Simulation summary

At the r2SCAN level, full-Heusler MnRh2Sb [No. 225] shows a net magnetisation of 5.5 μB per formula unit.
At the r2SCAN level, hexagonal Bi2NiHf6 [No. 189] shows a magnetic moment per formula unit of 0.00 μB.
At the r2SCAN level, tetragonal AlPt6Ge [No. 121] shows a magnetic moment of 0.00 μB/formula unit.
At the r2SCAN level, BePdI4 [Ibam] shows a total spin moment per formula unit of 0.00 μB.
At the HSE06 level, triclinic ZnCu2SiTe2Se2 [No. 1] shows a net magnetic moment per f.u. of 0.00 μB.
At the r2SCAN level, antiperovskite Ni3MgC (remark: the magnetic order is undecided) shows a magnetic moment of 0.54 μB per formula unit.
According to r2SCAN, trigonal Hf2BBi2 [No. 164] has a net magnetisation of 0.00 μB per formula unit.
According to B3LYP, orthorhombic Zn2MgS3 [No. 36] has a magnetic moment of 0.00 μB per formula unit.